DFT (r2SCAN) run on YNiGa3Ge (I4mm) finished: electrons per atom (filled shells, Y 4d) = 2.3, band centre from the Fermi level (filled shells, Y 4d) = -3.16 eV, electrons per atom (filled shells, Ni 3d) = 8.9, band centre from the Fermi level (filled shells, Ni 3d) = -2.62 eV, electrons per atom (filled shells, Ga 4s) = 1.1, band centre from the Fermi level (filled shells, Ga 4s) = -6.81 eV
DFT (r2SCAN) run on SrZnSi (P6_3/mmc) finished: lowest optical phonon at the zone centre (negative if imaginary) = 88.91 cm⁻¹
DFT (r2SCAN) run on Ge2B2O5 (P1), at 300 K finished: lattice thermal conductivity (a) = 2.4 W/(m K), lattice thermal conductivity (b) = 1.9 W/(m K), lattice thermal conductivity (c) = 3.8 W/(m K)
DFT (r2SCAN) run on ScZrGa6 (P4/mmm) finished: unscreened plasma energy of free electrons = 5.98 eV, least unscreened plasma energy over polarisations = 5.82 eV, lowest plasmon = 14.90 eV, plasmonic quality −ε1/ε2 at 633 nm = 0.04, sunlight absorbed by an opaque piece = 32 %, daylight through a 10 nm film = 15 %
DFT (r2SCAN) run on AgCuHgSiSe4 (I-4) finished: lowest optical phonon at the zone centre (negative if imaginary) = 24.39 cm⁻¹, mean lattice thermal conductivity at 300 K = 0.717 W/(m K), lattice thermal conductivity along the c axis at 300 K = 0.606 W/(m K), mean lattice thermal conductivity at 300 K with a single isotope of each element = 0.720 W/(m K)
DFT (r2SCAN) run on Sc3WN5 (C2/m) finished: density = 5.90 g/cm³, cohesive energy = 6.40 eV/atom
DFT (PBEsol) run on ordered Ti0.8Zr0.2Fe (P4/mmm), at 6 gigapascals finished: elastic constant C33 = 408.0 GPa, elastic constant C44 = 70.46 GPa, Poisson's ratio (Hill average) = 0.317, longitudinal speed of sound in a polycrystal = 6.874 km/s, transverse speed of sound in a polycrystal = 3.560 km/s, elastic Debye temperature = 509.8 K
DFT (r2SCAN) run on LaYIr2Ga4 (Amm2) finished: resistivity times mean free path along worst axis = 19.1 ×10⁻¹⁶ Ω m²
DFT (PBEsol) run on CaSiSeO6 (P312) finished: mean electron effective mass = 0.64 m_e
MACE-MPA-0 (machine-learned potential) run on ordered Mg0.25Cd0.75S0.5Se0.5 (R3m) finished: lowest optical phonon at the zone centre (negative if imaginary) = 26.31 cm⁻¹
DFT-LDA run on BSe, nanosheet, 2L, parallel, top-layer Se over bottom-layer B finished: binding energy of the two layers = 0.114 J/m²
DFT (r2SCAN) run on Ti3VAl2 (P-3m1) finished: log moment slope with log volume = 2.88, hydrostatic bulk modulus = 116 GPa
hybrid DFT (HSE06) run on 3R-LaCuO2 finished: mean electron effective mass = 0.69 m_e
DFT (r2SCAN) run on SbO2F (Cc) finished: largest Pockels coefficient = 3.22 pm/V, largest n3r = 24.7 pm/V, largest n3r over the permittivity along the field = 2.77 pm/V
r²SCAN+rVV10 run on TaRuBi (F-43m), (111) surface (remark: may be polar) finished: surface energy = 2.09 J/m2
DFT (PBEsol) run on Cu2ScAlSe4 (Fmm2) (remark: doubtful) finished: hole mass (harmonic mean over directions) = 0.844 m_e
r²SCAN + spin-orbit coupling run on Y2Ni2O7 (Fd-3m) finished: r2SCAN gap with the coupling = 0.81 eV
DFT (r2SCAN) run on Mo3S4 (R-3) finished: resistivity times mean free path along worst axis = 38.8 ×10⁻¹⁶ Ω m²
r²SCAN+rVV10 run on Mg3Te2Se (Cmc21) finished: bulk modulus = 42 GPa
r²SCAN+rVV10 run on MgS (F-43m) finished: mean surface energy of the equilibrium shape = 0.77 J/m², share of the equilibrium shape on its main form of face = 100 %, flatness of the equilibrium shape = 1, elongation of the equilibrium shape = 1, sphericity of the equilibrium shape = 0.91, formation energy of a 5 nm particle = -1.497 eV per atom
r²SCAN with HSE06 band edges run on Rh2Sb/3C-SiC(110) Schottky contact (remark: this method failed its lab check) finished: electron barrier = 1.01 eV, hole barrier = 1.21 eV
DFT (r2SCAN) run on Zr2NbSn (P4/mmm) finished: shear modulus = 47.9 GPa, Young's modulus = 127 GPa, Poisson ratio = 0.32, density = 7.72 g/cm³, hydrostatic bulk modulus = 119 GPa, universal anisotropy index = 0.74
BLYP run on HgF (I4/mmm) finished: formation energy = -1.11 eV/atom; vs measured: formation enthalpy = -242 kJ/mol
DFT (r2SCAN) run on Sr2Pt3CuAl4 (P-4m2) finished: absorption of a small sphere in water (400 to 700 nm) = 31 μm²/μm³, absorption of a small sphere in water (700 to 1350 nm) = 4.3 μm²/μm³